We ran DFT-PBE on Ta2MoCd (Fm-3m) and found that its volume of the unit cell (16 atoms) is 287.1 Å³.
We ran DFT-r2SCAN on Tm3Ni3Al (Cmcm) and found that its volume of the unit cell (28 atoms) is 507.1 Å³ and its volume per atom is 18.11 Å³.
When Pb2CdSn3S6 (C2/m) is calculated with WC, the volume of the unit cell is 583.7 Å³, the number of formula units Z is 2 and the volume per atom is 24.32 Å³.
When CaAgCuSi2 (I-4m2) is calculated with DFT-PBEsol, the volume of the unit cell (10 atoms) is 171.8 Å³.